{"formula": "Cs2SO3", "sg": "No. 164", "xc": "DFT-r2SCAN", "electron effective mass m* [mₑ]": 1.40}
{"formula": "TiSeS", "sg": "No. 160", "xc": "r2SCAN+rVV10", "interband threshold energy E_ib [eV]": 0.37, "quasi-static Q_LSPR (−ε_1/ε_2) at 633 nm": 0.11, "fraction of incident sunlight absorbed by an opaque specimen [%]": 59, "visible transmittance T_vis at a film thickness of 10 nm [%]": 52, "width of the hyperbolic region [eV]": 0.00, "average imaginary part of the interband relative permittivity (800–2500 nm)": 11}
{"formula": "CoNi4", "sg": "No. 71", "xc": "DFT-PBEsol", "remark": "without LO-TO splitting", "highest Γ-point phonon frequency [cm⁻¹]": 285}
{"formula": "La7RuPt4", "sg": "No. 8", "case": "neutral Pt_La center (site 6 of 7), calculated in a cell of 36 atoms", "xc": "DFT-PBEsol", "electronic density of states near the Fermi level (within about 0.4 eV) [states/eV per atom]": 0.688}
{"formula": "CuInF4", "sg": "P-43m", "case": "at 4 GPa", "xc": "DFT-r2SCAN", "unit-cell parameter a [Å]": 4.552, "mass per unit volume [g/cm^3]": 4.478, "mean nearest-neighbour distance [Å]": 1.953, "mean distance d_avg of the 4 nearest atoms from the In site [Å]": 1.999}
{"formula": "CeLi2Zn3", "sg": "No. 191", "xc": "MS1", "remark": "doubtful: it includes the strain energy of another functional's geometry", "ΔH_f [eV atom⁻¹]": -0.2}
{"formula": "Li2PdTeO6", "sg": "No. 146", "xc": "DFT-HSE06", "calculated energy gap [eV]": 3.7}
{"formula": "β-Al0.75Ga1.25O3/β-Al0.5In0.25Ga1.25O3 heterojunction, strained to β-Al0.25Ga1.75O3 (−201)", "xc": "a dielectric-dependent hybrid + SOC", "remark": "this method failed a lab check: barrier for holes", "E_v(β-Al0.75Ga1.25O3) - E_v(β-Al0.5In0.25Ga1.25O3) [eV]": -0.245}
{"formula": "MnAsO3", "sg": "Pnma", "xc": "DFT-HSE06", "HSE06 band gap reduction on ferromagnetic spin alignment [eV]": 0.36, "E_g (HSE06, FM) [eV]": 3.22}
{"formula": "Hf4InC2Bi", "sg": "No. 187", "xc": "DFT-r2SCAN", "imaginary dielectric function ε_2 (interband only) at 3 eV": 10, "imaginary dielectric function ε_2 (interband only) at 5 eV": 11}
{"formula": "CaIn2B2O7", "sg": "No. 155", "case": "P = 2 GPa", "xc": "DFT-HSE06", "volume per atom [Å^3/atom]": 16}
{"formula": "Mg2Al3GaO8", "sg": "No. 166", "xc": "DFT-PBEsol", "arithmetic mean of the Voigt and Reuss shear moduli [GPa]": 92.46, "Young's modulus (Voigt–Reuss–Hill average) [GPa]": 237.9, "ω_max(Γ) of the simulation cell [cm⁻¹]": 723.7, "mixing enthalpy with respect to Fd-3m MgAl2O4 and Fd-3m MgGa2O4 [meV atom⁻¹]": 5.173, "Poisson's ratio from the Hill-averaged bulk and shear moduli": 0.287, "isotropic aggregate V_P [km/s]": 8.811}
{"formula": "CuBe2GaTe4", "sg": "No. 121", "xc": "r2SCAN+rVV10", "Be NQCC (absolute value) [MHz]": 0.079, "position of the highest-frequency peak in the beryllium NQR spectrum [MHz]": 0.039, "V_zz(Ga) [×10²¹ V/m²]": -1.31, "electric field gradient asymmetry η at the gallium nucleus": 0.00, "Ga NQCC (absolute value) [MHz]": 5.40, "position of the highest-frequency peak in the gallium NQR spectrum [MHz]": 2.70}
{"formula": "Zr3TaFe4", "sg": "No. 123", "xc": "DFT-r2SCAN", "net spin moment [μB per atom]": 0.0}
{"formula": "Y2CuSe", "sg": "No. 63", "xc": "DFT-HSE06", "calculated energy gap [eV]": 0.0}
{"formula": "ZrGaAl", "sg": "Pnma", "xc": "DFT-r2SCAN", "per-atom electron population of the occupied Zr(4d) states": 3.2, "barycentre of the filled part of the Zr 4d band referenced to the Fermi energy [eV]": -2.05, "per-atom electron population of the occupied Ga(4s) states": 1.0, "barycentre of the filled part of the Ga 4s band referenced to the Fermi energy [eV]": -7.56, "per-atom electron population of the occupied Ga(4p) states": 2.4, "barycentre of the filled part of the Ga 4p band referenced to the Fermi energy [eV]": -3.46}
{"formula": "B3N2P", "sg": "No. 21", "xc": "DFT-r2SCAN", "volume per atom [Å^3/atom]": 8}
{"formula": "thorium nitride iodide (ThNI)", "sg": "No. 129", "case": "V_Th center", "xc": "r2SCAN+rVV10 with HSE06 band edges", "ZPL energy for hole capture by the 0 charge state [eV]": 1.86, "reorganization energy for hole capture by the q = 0 defect [eV]": 0.95, "mean phonon energy ħω for hole capture at q = 0 [meV]": 108, "classical barrier ΔE_b for non-radiative hole capture in the 0 charge state [eV]": 0.22, "photoluminescence peak energy for radiative recombination of a valence-band hole with the defect in charge state 0 [eV]": 0.91, "emission linewidth at 300 K for hole capture by the 0 charge state [eV]": 0.77}
{"formula": "I-42d MgGeAs2(101) on I-42d AgAlSe2(101), fit 3", "xc": "r2SCAN+rVV10", "remark": "this method missed its lab check", "E_v(MgGeAs2) - E_v(AgAlSe2) [eV]": 0.34, "E_c(MgGeAs2) - E_c(AgAlSe2) [eV]": -0.22}
{"formula": "Y2CoIrGa", "sg": "No. 44", "xc": "DFT-r2SCAN", "elastic stiffness C44 [GPa]": 26.4, "elastic stiffness C55 [GPa]": 53.1, "elastic stiffness C66 [GPa]": 45.8}
{"formula": "MgPd2Cu2", "sg": "C2/m", "xc": "DFT-r2SCAN", "Pd 4d PDOS at E_F (states/eV/Pd atom)": 0.25, "Cu 3d PDOS at E_F (states/eV/Cu atom)": 0.11}
{"formula": "PbAlIrO6", "sg": "P-31c", "case": "193Ir Mössbauer spectrum", "xc": "DFT-r2SCAN", "Ir Mössbauer isomer shift with respect to iridium metal [mm/s]": 0.15}
{"formula": "Ba2Ca2Sb2F", "sg": "No. 139", "xc": "r2SCAN+rVV10", "total spin mag. moment incl. SO coupling [μB per formula unit]": 0.97}
{"formula": "Gd(NO3)(OH)2", "sg": "No. 4", "xc": "r2SCAN+rVV10", "m*_e (∥ layers) [mₑ]": 8.2, "electron density-of-states effective mass [mₑ]": 23, "300 K effective density of conduction-band states N_C [cm⁻³]": 2.8e+21, "ΔE to next CB (same spin) [eV]": 0.00, "hole mass [mₑ]": 17, "in-plane hole mass [mₑ]": 14}
{"formula": "ZnSiAsP", "sg": "Cc", "case": "at 600 K", "xc": "DFT-r2SCAN", "frequency at which the normalised accumulated lattice thermal conductivity for 100 nm crystallites reaches 50% [cm⁻¹]": 68, "frequency at which the normalised accumulated lattice thermal conductivity for 100 nm crystallites reaches 90% [cm⁻¹]": 171}
{"formula": "FeSi3", "sg": "No. 55", "xc": "DFT-r2SCAN", "ΔH_f [eV atom⁻¹]": -0.1}
{"formula": "TlPbPuBr6", "sg": "No. 163", "xc": "r2SCAN+rVV10", "net spin moment [μB per atom]": 0.0}
{"formula": "InGeS3", "sg": "No. 12", "xc": "HISS", "remark": "doubtful", "harmonic average of the effective mass of holes over crystal directions [mₑ]": 0.833}
{"formula": "CsTe4 (001) surface", "sg": "No. 14", "xc": "band alignment in G0W0 (on r2SCAN's bands)", "remark": "about 0.4 eV less on a face of like energy", "surface quasiparticle ionisation energy (IE) from G_0W_0 [eV]": 4.38, "E_vac − E_CBM (G_0W_0) [eV]": 3.35}
{"formula": "HfTiSi", "sg": "No. 189", "xc": "DFT-r2SCAN", "reflection dip wavelength λ_dip [nm]": 440, "reflectance at the dip [%]": 40}
{"formula": "MgCdTe2", "sg": "P3m1", "case": "electrons", "xc": "r2SCAN + SOC", "largest ratio of power factor to scattering time at 300 K [×10¹⁰ W/(m K² s)]": 14, "largest ratio of power factor to scattering time at 600 K [×10¹⁰ W/(m K² s)]": 35, "largest ratio of power factor to scattering time at 900 K [×10¹⁰ W/(m K² s)]": 60}
{"formula": "NaCa2InF8", "sg": "No. 47", "xc": "DFT-r2SCAN", "ΔH_f [eV atom⁻¹]": -3.5}